Task: estimate the PET-OMat-S (machine-learned potential) result for NaBC in P63/mmc.
Answer: unit-cell volume (6 atoms) 57.84 Å³